{"compound": "Rb2K2PtH4", "space_group": "I4/mmm, tetragonal", "method": "r2SCAN+rVV10", "net magnetic moment [μB per formula unit]": 0.00}
{"compound": "Rb2Mn2O3F2", "space_group": "C2/m, monoclinic", "method": "DFT-r2SCAN", "remark": "another spin order may be lower", "total magnetic moment [μB per formula unit]": 8.00}
{"compound": "CoRuRh2", "space_group": "P4/mmm, tetragonal", "method": "DFT-r2SCAN", "net moment per formula unit [μB]": 2.6}
{"compound": "Fe6Ni3SiGe2", "space_group": "Imm2, orthorhombic", "method": "DFT-r2SCAN", "remark": "another spin order may be lower", "net magnetic moment per formula unit [μB]": 16.47}
{"compound": "In2WO6", "space_group": "P321, trigonal", "method": "DFT-r2SCAN", "magnetic moment [μB per formula unit]": 0.00}
{"compound": "BC8N", "space_group": "R3m", "method": "r2SCANh", "net moment [μB per formula unit]": 0.00}
{"compound": "CsCl-type GdAu", "method": "DFT-r2SCAN", "total magnetic moment [μB/formula unit]": 0.00}
{"compound": "Mn5Si2Al", "space_group": "I4/mmm, tetragonal", "method": "DFT-r2SCAN", "remark": "another spin order may be lower", "magnetic moment per formula unit [μB]": 5.92}
{"compound": "TaPt2", "space_group": "Immm, orthorhombic", "method": "DFT-r2SCAN", "net moment [μB/formula unit]": 0.00}
{"compound": "Mg3As2", "space_group": "I-42d", "method": "r2SCAN+rVV10", "magnetic moment [μB/formula unit]": 0.00}
{"compound": "CsBaSb", "space_group": "P4/nmm, tetragonal", "method": "HSE06+D3", "magnetic moment per formula unit [μB]": 0.00}
{"compound": "Cu2NiMn3O8", "space_group": "C2/m, monoclinic", "method": "r2SCAN+U", "net magnetic moment [μB/formula unit]": 7.0}
{"compound": "Cu9S5", "space_group": "R-3m, rhombohedral", "method": "DFT-PBEsol", "magnetic moment [μB/formula unit]": 0.00}
{"compound": "L10 NiPt", "space_group": "P4/mmm, tetragonal", "method": "PBEsol+SOC", "magnetic moment [μB/formula unit]": 0.75}
{"compound": "Mg3VRh4", "space_group": "P4/mmm, tetragonal", "method": "DFT-r2SCAN", "total magnetic moment [μB per formula unit]": 0.48}
{"compound": "CuSnF6", "space_group": "I4/m, tetragonal", "method": "DFT-PBEsol", "remark": "another spin order may be lower", "magnetic moment per formula unit [μB]": 1.00}